Calculated properties

1. monoclinic Mg18Hg17SnS36 (C2, monoclinic): r²SCAN, harmonic zero-point energy (ZPE) calculated with r2SCAN 36.2 meV per atom, r2SCAN vibrational entropy at 298 K 2527 J/(mol K)